Computed values

Calculations on Mn8Sn (I4/mmm) with PET-OMat-S (machine-learned potential) yield a unit cell volume (Z = 2) of 213.9 Å³.